At the HSE06 hybrid DFT level, As-terminated ErAs(001)/GaAs(001) heterointerface with Zn substituted for Ga (1.56×10¹⁴ cm⁻²) (remark: an idealized interface; the same calculation in r2SCAN failed its lab check on Si and Ge) shows a segregation energy from bulk GaAs of -0.10 eV.

At the r2SCAN meta-GGA level, Al/Si junction, Al(001) on Si(001), with substitutional Sb on the Si site at the interface (1.69×10¹⁴ cm⁻²) (remark: the contact is strongly strained; the reference site may not be converged; a lone dopant may differ; an idealized interface; this method failed its lab check) shows an energy of segregation from the silicon interior to the interface of -1.27 eV.

According to r2SCAN meta-GGA, Sb_(Ge,Si) at the CoSi2(001)/Si0.5Ge0.5(001) interface (0.81×10¹⁴ cm⁻²) (remark: a nearly equal site gives another shift; the contact is strongly strained; an idealized interface; this method failed its lab check) has a segregation energy from bulk Si0.5Ge0.5 of -0.50 eV and a segregation energy from bulk CoSi2 of -0.70 eV.

According to HSE06 hybrid DFT, S impurity on the Si site at the interface between C54-phase TiSi2(311) and Si(111) (1.3×10¹⁴ cm⁻²) (remark: the contact is strongly strained; a lone dopant may differ; an idealized interface; the same calculation in r2SCAN failed its lab check) has an E_interface − E_bulk(C54-TiSi2) of the dopant of -0.72 eV.

According to r2SCAN meta-GGA, NiSi2(111) contact to Si(111) in the type-A epitaxial orientation, with antimony substituted for silicon at the interface (0.49×10¹⁴ cm⁻²) (remark: a nearly equal site gives another shift; an idealized interface; this method failed its lab check) has an energy of segregation from the silicon interior to the interface of -0.36 eV, a segregation energy from bulk NiSi2 of -1.30 eV and a ΔSBH for electrons (doped − undoped) of -0.06 eV.

According to r2SCAN meta-GGA, P in place of Ge at the interface of Al(001) on Ge(001) (1.55×10¹⁴ per cm²) (remark: the reference site may not be converged; an idealized interface; this method failed its lab check) has an energy of segregation from the germanium interior to the interface of -0.89 eV.

At the HSE06 hybrid DFT level, B in place of Si at the interface of SiO2 on Si(111), abrupt model (1.95×10¹⁴ per cm²) (remark: an idealized interface; this method failed its lab check) shows an energy of segregation from the silicon interior to the interface of -0.42 eV.

According to r2SCAN meta-GGA, substitutional P on Ge or Si sites at the Si0.5Ge0.5/Si(110) interface (0.6×10¹⁴ cm⁻²) (remark: the alloy is an ordered stand-in) has an energy of segregation from the silicon interior to the interface of -0.01 eV and a segregation energy from bulk Si0.5Ge0.5 of 0.02 eV.